Computed values

Formula  Space group  Method  Remark  Result
EuSiF6  R-3m  r²SCAN  the magnetic order is undecided  total magnetic moment 7.00 μB per formula unit
Ge-fresnoite (Ba2TiGe2O8)  P4bm  r²SCAN  -  magnetic moment per formula unit 0.00 μB
Fe3Co2Pt  P-3m1  GGA-PBEsol  another spin order may be lower  total magnetic moment 12.22 μB per formula unit
La6AlSi2  Immm  r²SCAN  -  magnetic moment per formula unit 0.00 μB
TaVSn2S6TeSe  P3m1  vdW-DF-cx  another spin order may be lower  total magnetic moment per formula unit 1.17 μ_B
Co2Si3  Pcca  r²SCAN  -  total magnetic moment per formula unit 0.00 μB
LiNiN  P2_1/c  r²SCAN+rVV10  the magnetic order is undecided  magnetic moment 0.00 μB per formula unit
PdGeTeO6  P-31c  r²SCAN  -  total magnetic moment 0.00 μB per formula unit
Cs4RbGdSe4  Pmmn  GGA-PBE  -  total spin moment 7.0 μB/formula unit
L12 NbRu3  Pm-3m  r²SCAN  -  total magnetic moment 0.00 μB per formula unit
Cd2Ni2Ta2O9  P-3c1  r²SCAN  another spin order may be lower  net moment per formula unit 4.00 μB
Cs2MoZnF6  Fm-3m  HSE  another spin order may be lower  total magnetic moment 2.02 μB per formula unit
Cs3BiO  Cm  r²SCAN+rVV10  -  total spin moment per formula unit 0.00 μB
CrGa  Cmcm  LDA  another spin order may be lower  total spin moment 0.58 μB/formula unit
Ba6Zn2In  Immm  r²SCAN  -  total magnetic moment 0.80 μB per formula unit
Li4CaSi2S2  P-3m1  r²SCAN  -  magnetic moment 0.00 μB/formula unit